formula & space group & functional & result \\
\hline
Rb$_{5}$AuO$_{2}$Te & P4/mmm & HSE06 hybrid DFT & conventional cell volume 308.4 Å³; number of formula units Z 1 \\
RbAuI$_{3}$ & C2/m & r2SCAN meta-GGA & conventional cell volume (20 atoms) 843.0 Å³; volume per atom 42.15 Å³ \\
SnHfS4 & R3m & r2SCAN+D3(BJ) & conventional cell volume (hexagonal axes, 18 atoms) 402.4 Å³ \\
K$_{3}$Mn$_{2}$SbO$_{6}$ & C2/m & PBE+U & conventional cell volume 344.4 Å³; number of atoms in the cell 24; volume per atom 14.35 Å³ \\